Calculated properties

compound; symmetry; theory; remark; position of the strongest infrared absorption line [cm-1]
iron monoxide; C2/c; r2SCAN+U; with a line 84% as strong at 269 cm⁻¹; 372